Q: What does MACE-MPA-0 (machine-learned potential) give for monoclinic Ge1 In2 Se4 Sn1 (space group P2/m, monoclinic)?
A: The lowest optical phonon at the zone centre (negative if imaginary) is 30.19 cm⁻¹.

Q: What does GGA-PBEsol give for monoclinic Ba2 Bi1 O6 Ta1 (space group C2/m, monoclinic) (+1% uniaxial strain along [001])?
A: The lowest optical phonon at the zone centre (negative if imaginary) is 64.04 cm⁻¹, the mean electronic relative permittivity is 5.693 and the long-wavelength refractive index (mean over directions) is 2.386.